α-TeO2 in P41212, at 300 K
functional: r²SCAN
phonon thermal conductivity (κph): 3.2 W/m·K
kL (no isotope scattering): 3.2 W/m·K
lattice thermal conductivity κL for 100 nm grains: 2.6 W/m·K
phonon thermal diffusivity: 1.5 mm²/s
constant-volume volumetric heat capacity ρc_v: 2.19 MJ/(m³ K)
anharmonic phonon line width in % of frequency (heat-capacity-weighted average): 3.2
expt.: thermal conductivity 3 W/(m K) (paratellurite, single crystal)

α-Ga4GeO8, 300 K
functional: r²SCAN
phononic part of the thermal conductivity for heat flow along the crystallographic a axis: 9.3 W/m·K
κ_lat (b axis): 23 W/m·K
lattice thermal conductivity along the c axis: 12 W/m·K

MgRb2Te2 in No. 72, 300 K
functional: r2SCAN+rVV10
phononic part of the thermal conductivity for heat flow along the crystallographic a axis: 0.66 W/m·K
κ_lat (b axis): 0.54 W/m·K
lattice thermal conductivity along the c axis: 1.2 W/m·K

GdCsS2 in No. 166, 600 K
functional: r2SCAN+rVV10
phonon thermal conductivity (κph): 1.7 W/m·K
kL (no isotope scattering): 1.7 W/m·K
lattice thermal conductivity κL for 100 nm grains: 1.4 W/m·K
phonon thermal diffusivity: 1.2 mm²/s
constant-volume volumetric heat capacity ρc_v: 1.39 MJ/(m³ K)
anharmonic phonon line width in % of frequency (heat-capacity-weighted average): 3.8